AgAlSiSe4 in I-4 was studied in r2SCAN and r2SCAN+rVV10 (remark: signs depend on the cell's orientation), where its r41^ion equals -0.99 pm/V, its r63^ion equals -0.49 pm/V, its r51^ion equals 0.07 pm/V and its r13^ion equals 0.05 pm/V.
Within r2SCAN, LiCs2AsO4 in Cmc21 (remark: signs depend on the cell's orientation) is found to have a r33^ion of 1.64 pm/V, a r13^ion of -1.63 pm/V, a r51^ion of -1.49 pm/V, a r42^ion of 0.32 pm/V and a r23^ion of 0.06 pm/V.
Within r2SCAN, MgInAlF6 (magnesium indium aluminum fluoride) in P312 (remark: signs depend on the cell's orientation) is found to have a r22^ion of -0.41 pm/V and a r41^ion of 0.06 pm/V.
Within r2SCAN, Zn2Ba2O2TeSe in P3m1 (remark: signs depend on the cell's orientation) is found to have a r33^ion of -2.01 pm/V, a r51^ion of -0.35 pm/V, a r13^ion of -0.29 pm/V and a r22^ion of 0.33 pm/V.
Within r2SCAN, AlSiP in P3m1 (remark: signs depend on the cell's orientation) is found to have a r33^ion of -0.79 pm/V, a r13^ion of 0.10 pm/V, a r51^ion of 0.16 pm/V and a r22^ion of 0.25 pm/V.
ordered Mg0.5Cd0.25Zn0.25O in I-42m was studied in r2SCAN (remark: signs depend on the cell's orientation), where its r41^ion equals -0.69 pm/V and its r63^ion equals -0.53 pm/V.
Within r2SCAN, ordered In0.5Al0.5N in Pmc21 (remark: signs depend on the cell's orientation) is found to have a r13^ion of 0.86 pm/V, a r33^ion of -1.46 pm/V, a r51^ion of 0.38 pm/V, a r23^ion of 0.76 pm/V and a r42^ion of 0.55 pm/V.
ZrSeS in P3m1 was studied in r2SCAN and r2SCAN+rVV10 (remark: signs depend on the cell's orientation), where its r51^ion equals -3.56 pm/V, its r22^ion equals -0.97 pm/V, its r33^ion equals -0.81 pm/V and its r13^ion equals 0.68 pm/V.
Within r2SCAN, shortite Na2Ca2C3O9 (remark: signs depend on the cell's orientation) is found to have a r33^ion of 2.13 pm/V, a r13^ion of -0.55 pm/V, a r51^ion of -0.46 pm/V, a r42^ion of 0.00 pm/V and a r23^ion of 0.05 pm/V.
Within r2SCAN, ordered MgSn0.5Ge0.5P2 in I-4 (remark: signs depend on the cell's orientation) is found to have a r63^ion of 0.62 pm/V, a r41^ion of 0.45 pm/V, a r51^ion of 0.00 pm/V and a r13^ion of -0.07 pm/V.
Within r2SCAN, YCuSe2 (yttrium copper selenide) in P3m1 (remark: signs depend on the cell's orientation) is found to have a r33^ion of -0.32 pm/V, a r22^ion of -1.29 pm/V, a r51^ion of 1.26 pm/V and a r13^ion of 0.68 pm/V.